First-principles data

Li₂TeBr₆ (P3̄1m, No. 162) was studied in MACE-MPA-0+D3(BJ) (machine-learned potential), where its elastic constant C44 equals 6.68 GPa, its highest zone-centre vibration of the computed cell equals 285.7 cm⁻¹ and its Poisson's ratio (Hill average) equals 0.252. Within HSE06, Pt3Ni2In (P4/mmm) (remark: doubtful) is found to have an elastic constant C44 of 82.71 GPa, a Poisson's ratio (Hill average) of 0.363, a longitudinal speed of sound in a polycrystal of 4.116 km/s, a transverse speed of sound in a polycrystal of 1.910 km/s and an elastic Debye temperature of 260.6 K. anatase TiO₂ (I4₁/amd, No. 141) was studied in r²SCAN, where its elastic constant C44 equals 50.26 GPa, its Poisson's ratio (Hill average) equals 0.356, its longitudinal speed of sound in a polycrystal equals 8.525 km/s, its transverse speed of sound in a polycrystal equals 4.032 km/s and its elastic Debye temperature equals 599.1 K. In the lab, TiO2 (phase not stated) shows a Debye temperature of 760 K (calorimetric, low-temperature limit). In the lab, TiO2 (rutile, P42/mnm) shows a Poisson's ratio of 0.28, a longitudinal speed of sound of 9.2 km/s (single crystal, 298 K, Hill average from single-crystal constants, Brillouin scattering) and a transverse speed of sound of 5.14 km/s (polycrystal). Within HSE06, FrZnAs (P6̄m2, No. 187) is found to have an elastic constant C44 of 12.16 GPa, a Poisson's ratio (Hill average) of 0.230, a longitudinal speed of sound in a polycrystal of 3.046 km/s, a transverse speed of sound in a polycrystal of 1.804 km/s and an elastic Debye temperature of 187.1 K. Within PET-OMat-S (machine-learned potential), Sc₂Ni₃Zn (P6₃/mmc, No. 194) is found to have an elastic constant C44 of 27.37 GPa, a Poisson's ratio (Hill average) of 0.335, a longitudinal speed of sound in a polycrystal of 5.400 km/s, a transverse speed of sound in a polycrystal of 2.688 km/s and an elastic Debye temperature of 369.4 K. Zr4Ru (I4/m) was studied in PET-MAD-S 1.6 (machine-learned potential), where its elastic constant C44 equals 47.50 GPa, its Poisson's ratio (Hill average) equals 0.331, its longitudinal speed of sound in a polycrystal equals 4.325 km/s, its transverse speed of sound in a polycrystal equals 2.172 km/s and its elastic Debye temperature equals 263.2 K. Ti₂CoAl₃ (R3̄m, No. 166) was studied in SevenNet-l3i5 (machine-learned potential), where its elastic constant C44 equals 69.11 GPa, its Poisson's ratio (Hill average) equals 0.277, its longitudinal speed of sound in a polycrystal equals 7.078 km/s, its transverse speed of sound in a polycrystal equals 3.932 km/s and its elastic Debye temperature equals 531.7 K. Ti2Co2In (P4/mbm) was studied in MACE-MPA-0 (machine-learned potential), where its elastic constant C44 equals 47.19 GPa, its Poisson's ratio (Hill average) equals 0.342, its longitudinal speed of sound in a polycrystal equals 5.055 km/s, its transverse speed of sound in a polycrystal equals 2.476 km/s and its elastic Debye temperature equals 338.2 K. Within PET-OMAD-S (machine-learned potential), Rh₃Ir₅ (I4̄m2, No. 119) is found to have an elastic constant C44 of 258.9 GPa, a Poisson's ratio (Hill average) of 0.233, a longitudinal speed of sound in a polycrystal of 5.864 km/s, a transverse speed of sound in a polycrystal of 3.458 km/s and an elastic Debye temperature of 475.2 K. Within MACE-MPA-0 (machine-learned potential), Co₃GeAl₂ (P4/mmm, No. 123) is found to have an elastic constant C44 of 114.4 GPa, a Poisson's ratio (Hill average) of 0.296, a longitudinal speed of sound in a polycrystal of 6.619 km/s, a transverse speed of sound in a polycrystal of 3.562 km/s and an elastic Debye temperature of 522.3 K. Within MACE-MPA-0 (machine-learned potential), Ti3Mo (P4/nmm) (remark: doubtful: the cell is unstable against strain in DFT) is found to have an elastic constant C44 of 21.60 GPa, a Poisson's ratio (Hill average) of 0.378, a longitudinal speed of sound in a polycrystal of 4.602 km/s, a transverse speed of sound in a polycrystal of 2.037 km/s and an elastic Debye temperature of 267.1 K. Experimentally, Ti0.75Mo0.25 (alloy, bcc (β), Im-3m) has a Debye temperature of 320 K (calorimetric, low-temperature specific heat). Y₃Si₂ (P4/mbm, No. 127) was studied in PET-OMat-S (machine-learned potential), where its elastic constant C44 equals 61.09 GPa, its Poisson's ratio (Hill average) equals 0.262, its longitudinal speed of sound in a polycrystal equals 5.312 km/s, its transverse speed of sound in a polycrystal equals 3.015 km/s and its elastic Debye temperature equals 347.3 K. Within PET-OMat-S (machine-learned potential), Nb₂WMoC₄ (P3m1, No. 156) is found to have an elastic constant C44 of 131.5 GPa, a Poisson's ratio (Hill average) of 0.273, a longitudinal speed of sound in a polycrystal of 7.446 km/s, a transverse speed of sound in a polycrystal of 4.163 km/s and an elastic Debye temperature of 618.6 K. Mg₂NiCd (Fm3̄m, No. 225) was studied in PBEsol, where its elastic constant C44 equals 54.79 GPa and its Poisson's ratio (Hill average) equals 0.335. Ta4Nb3 (P6/mmm) was studied in PET-MAD-S 1.6 (machine-learned potential), where its elastic constant C44 equals 40.28 GPa, its Poisson's ratio (Hill average) equals 0.336, its longitudinal speed of sound in a polycrystal equals 4.218 km/s, its transverse speed of sound in a polycrystal equals 2.098 km/s and its elastic Debye temperature equals 265.6 K. Within SevenNet-l3i5 (machine-learned potential), α-Al₄SiC₄ is found to have an elastic constant C44 of 86.96 GPa, a Poisson's ratio (Hill average) of 0.258, a longitudinal speed of sound in a polycrystal of 9.968 km/s, a transverse speed of sound in a polycrystal of 5.697 km/s and an elastic Debye temperature of 836.1 K.